Computed values

| crystal | symmetry | functional | remark | net spin moment [μ_B/atom] |
|---|---|---|---|---|
| technetium(VI) oxide | Pnma | r²SCAN | the magnetic order is undecided | 0.00 |